DFT results

r2SCAN predicts that L12 Fe3Ga in Pm-3m has a magnetic moment per formula unit of 7.27 μB.
HSE06 predicts that PrVO3 in Pm-3m, #221 (remark: another spin order may be lower) has a net magnetic moment of 2.66 μB/formula unit.